{"formula": "SnTiHf", "sg": "#107", "xc": "PET-OMat-S (machine-learned potential)", "lowest zone-center optical phonon frequency (negative if imaginary) [1/cm]": 139.5}
{"formula": "NaHoS₂(101̄4)/InP(110) heterojunction", "xc": "r2SCAN+rVV10 with HSE06 band edges", "remark": "4f levels left out", "valence band lineup (NaHoS₂ measured from InP) [eV]": -1.15, "conduction band lineup (NaHoS₂ measured from InP) [eV]": 0.579}
{"formula": "Rh₂TiHf₃", "sg": "#123", "xc": "r²SCAN", "Ti spin moment magnitude (with SOC) [μ_B]": 1.28}
{"formula": "Zn₃Mn₂Hf", "sg": "#123", "case": "keeping the HfTi₂Zn₃ lattice", "xc": "GGA-PBEsol", "stiffness matrix element C13 [GPa]": 67.07, "stiffness matrix element C33 [GPa]": 99.25, "stiffness matrix element C44 [GPa]": 78.50, "maximum site-projected spin moment [μ_B]": 3.394, "Poisson's ratio (Voigt–Reuss–Hill average)": 0.288}
{"formula": "PdTe₅", "sg": "#10", "xc": "the RPA on formation and cohesion (on r2SCAN's orbitals)", "E_coh (RPA) [eV per atom]": 2.56, "formation energy E_f at the RPA level [eV per atom]": -0.12}
{"formula": "CuEuGe₃", "sg": "#107", "xc": "MACE-MPA-0 (machine-learned potential)", "lowest zone-center optical phonon frequency (negative if imaginary) [1/cm]": 60.91}
{"formula": "Zr₂NaN₃", "sg": "#164", "xc": "r²SCAN", "V/N [Å^3/atom]": 13}
{"formula": "BiSbS₂Te", "sg": "#10", "xc": "PET-OMAD-S+D3(BJ) (machine-learned potential)", "Voigt–Reuss–Hill shear modulus [GPa]": 22.59, "VRH Young's modulus [GPa]": 58.14, "Γ-point frequency of the computational cell's topmost phonon branch [1/cm]": 258.0, "Poisson's ratio (Voigt–Reuss–Hill average)": 0.287}
{"formula": "alpha-PbO2-type stannic oxide", "case": "(111) surface plane", "xc": "r²SCAN", "γ_surf [J/m^2]": 1.5}
{"formula": "SnSbAs", "sg": "#129", "xc": "r²SCAN", "theoretical energy band gap [eV]": 0.0}
{"formula": "La2(SO4)3", "sg": "C2/c", "xc": "r²SCAN", "theoretical direct gap E_g^dir [eV]": 5.15}
{"formula": "Mg2YSbO6", "sg": "R3", "case": "+3.6% shear strain between [0001] and [1-100]", "xc": "HSEsol", "remark": "doubtful", "directionally averaged hole effective mass (harmonic mean) [m0]": 3.365}
{"formula": "YPSe3S", "sg": "P-1", "xc": "r2SCAN+rVV10", "in-plane electron effective mass [m0]": 0.74, "DOS effective mass m_d* of the conduction band [m0]": 1.5, "effective density of states in the conduction band at 300 K [cm⁻³]": 4.5e+19, "energy separation between the two lowest conduction bands [eV]": 0.40, "hole mass [m0]": 1.8, "in-plane hole mass [m0]": 1.6}
{"formula": "CaIrF6", "sg": "C2/m", "xc": "r2SCAN+rVV10", "average QTAIM charge of Ca [e]": 1.73, "average QTAIM charge of Ir [e]": 2.18, "average QTAIM charge of F [e]": -0.65}
{"formula": "Sb₁₆Se₂₁S₃", "sg": "#2", "case": "hole-type charge carriers", "xc": "r2SCAN with spin–orbit coupling", "remark": "The undoped crystal's own electrons and holes change the coefficient by 10 μV/K or more up to 10¹⁸ per cm³ at 900 K, and the second set's often at heavier doping and lower temperature too. Those values hang on the gap, and on giving electrons and holes the same relaxation time. r2SCAN usually makes a gap too narrow", "thermopower S with 1e+18 carriers/cm³ at 900 K [μV/K]": 400, "thermopower S with 1e+19 carriers/cm³ at 900 K [μV/K]": 486, "thermopower S with 1e+20 carriers/cm³ at 900 K [μV/K]": 292, "thermopower S with 1e+21 carriers/cm³ at 900 K [μV/K]": 107}
{"formula": "AuSrRaSi₃", "sg": "#69", "case": "(113) surface plane", "xc": "r²SCAN", "γ_surf [J/m^2]": 0.8}
{"formula": "ZnTmAsO", "sg": "#129", "xc": "r²SCAN", "G [GPa]": 40, "Young modulus [GPa]": 104}
{"formula": "ZrNiHg", "sg": "Cmcm", "xc": "r²SCAN", "theoretical energy band gap [eV]": 0.0}
{"formula": "Tb3Au3Sb4", "sg": "I-43d", "case": "at 600 K", "xc": "r²SCAN", "size of cubic forces relative to harmonic forces in per cent for classical thermal motion": 28, "100 × τ_4ph⁻¹/τ_total⁻¹ for heat-carrying modes": 9, "percentage of κ_lat carried by phonon coherences": 18}
{"formula": "Al₂InAg₂", "sg": "#127", "xc": "r²SCAN", "average Bader volume of Ag [Å³]": 22.1, "average Bader volume of In [Å³]": 22.3, "average Bader volume of Al [Å³]": 14.0}
{"formula": "KTi2V3O12", "sg": "R-3c", "xc": "r²SCAN", "average electron effective mass [m0]": 1.50}
{"formula": "Ti2AgAl", "sg": "P4/mmm", "xc": "r²SCAN", "interband part of Im ε(ω) at a photon energy of 0.5 eV": 49, "interband part of Im ε(ω) at a photon energy of 0.75 eV": 35, "interband part of Im ε(ω) at a photon energy of 1 eV": 26, "interband part of Im ε(ω) at a photon energy of 1.25 eV": 20, "interband part of Im ε(ω) at a photon energy of 1.5 eV": 17, "interband part of Im ε(ω) at a photon energy of 2 eV": 16}
{"formula": "CaInF5", "sg": "C2/c", "case": "Sm on Ca's site", "xc": "r2SCAN with HSE06 band edges", "number of unpaired spins in the +1 charge state (4f electrons not counted)": 0.00, "number of unpaired spins in the 0 charge state (4f electrons not counted)": 1, "number of unpaired spins in the -1 charge state (4f electrons not counted)": 0.00}
{"formula": "Ta₂InF₁₁", "sg": "#72", "xc": "r2SCAN shifted to the HSE06 gap", "refractive index in the long-wavelength limit": 1.57, "high-frequency dielectric constant": 2.46, "refractive index n (λ = 589 nm)": 1.59, "birefringence in the long-wavelength limit": 0.045, "birefringence at a wavelength of 589 nm": 0.051, "Abbe number (ν_d)": 29}
{"formula": "TiMn₃Se₆", "sg": "#146", "xc": "HSE", "theoretical energy band gap [eV]": 0.0}
{"formula": "VSb₃S₈", "sg": "#166", "case": "keeping the VSb₃Se₈ lattice", "xc": "r2SCAN+D3(BJ)", "density of states within about 0.4 eV of the Fermi energy [states/eV per atom]": 0.309, "spin polarization near the Fermi level [%]": -6.07, "maximum site-projected spin moment [μ_B]": 1.780}
{"formula": "Na3InSb2", "sg": "P21/c", "xc": "r2SCAN+rVV10 shifted to the HSE06 gap", "theoretical absorption onset energy minus bandgap [eV]": 0.24, "direct absorption onset at α = 10 μm⁻¹ [eV]": 1.59, "direct absorption coefficient at 589 nm [per μm]": 26, "maximum theoretical PV efficiency for a 0.5-micrometer-thick absorber (direct absorption only) [%]": 24.2}
{"formula": "VHgS₂", "sg": "#26", "xc": "r²SCAN", "remark": "With all its spins parallel, the crystal lies 22 meV per spin above this order in r2SCAN, which is far more than in the model. So its spins don't follow the model, and none of these values can be relied on", "mean combined spin moment of each V atom and the polarization it induces [μ_B]": 0.87}
{"formula": "cuspidine-type Ga₂Pr₄O₉", "case": "Mg_Pr center, Wyckoff position 4e at (0.17, 0.62, 0.57)", "xc": "r2SCAN with HSE06 band edges", "number of unpaired spins in the +2 charge state (4f electrons not counted)": 1, "number of unpaired spins in the +1 charge state (4f electrons not counted)": 0.00, "number of unpaired spins in the -1 charge state (4f electrons not counted)": 0.00}
{"formula": "Ca₈N₄S", "sg": "#216", "xc": "r²SCAN", "remark": "signs depend on the cell's orientation", "lattice-mediated part of the Pockels coefficient r41 [pm/V]": 0.99}
{"formula": "SnCdNa₂S₄", "sg": "#82", "xc": "r2SCAN+rVV10 and r2SCAN", "longitudinal e_max [C/m²]": 0.49, "abs(d_h) [pC/N]": 0.0, "maximum thickness-mode electromechanical coupling coefficient k_t² [%]": 6.9, "maximum thickness-shear-mode (TSM) coupling coefficient k² [%]": 34.6, "maximum effective transverse piezoelectric coefficient e_31,f [C/m²]": 1.09, "maximum piezoelectric energy-harvesting figure of merit (FOM) [GPa]": 13.5}
{"formula": "InSiTe₃", "sg": "#162", "xc": "r2SCAN+rVV10 shifted to the HSE06 gap", "refractive index in the long-wavelength limit": 3.32, "high-frequency dielectric constant": 11.0, "refractive index n (λ = 589 nm)": 3.88, "birefringence in the long-wavelength limit": 0.313, "birefringence at a wavelength of 589 nm": 1.108, "direct absorption onset at α = 1 μm⁻¹ [eV]": 1.59}